MgCdMnCl6 [P42nm] by r2SCAN+U -> asymptotic Curie temperature -5.2 K